monoclinic BaO6 (C2/c) by DFT (r2SCAN) → Ba-projected ⟨ω_ph⟩ 84 cm-1, O-projected ⟨ω_ph⟩ 347 cm-1
cubic ZrO2(111) covered by Ti3Al(0001) by r2SCAN+rVV10 (remark: this method failed a lab check: work of separation) → work of interfacial separation 2.55 J/m2
marcasite-type FeSe2 (Pnnm), fluorine incorporated on the selenium sublattice (FSe), at the defect's most favorable μ limit by r2SCAN with HSE06 band edges → defect formation energy at the valence band maximum (q = +1) 1.90 eV, defect formation energy at the valence band maximum (q = 0) 2.33 eV, defect formation energy at the valence band maximum (q = -1) 3.25 eV, defect formation energy at the valence band maximum (q = -2) 4.43 eV, defect formation energy at the valence band maximum (q = -3) 6.66 eV
TaC (I41md) by DFT (r2SCAN) → theoretical energy band gap 0.00 eV